{"compound": "cubic TiN(100)/hexagonal ScTe(10-11) stack", "method": "r²SCAN+rVV10", "work of separation [J/m²]": 1.34, "shortest distance across [Å]": 2.18, "contact potential [eV]": -0.856}
{"compound": "Y4PdAu3", "space_group": "Pmm2", "method": "r²SCAN", "mean Bader charge (Y) [e]": 1.72, "mean Bader charge (Pd) [e]": -1.63, "mean Bader charge (Au) [e]": -1.75}
{"compound": "BaHCl3", "space_group": "P21/c", "method": "r²SCAN+rVV10", "electron effective mass [m_e]": 0.53}
{"compound": "skutterudite CoAs3", "space_group": "Im-3", "method": "PBE+D3", "formation energy [eV/atom]": -0.33}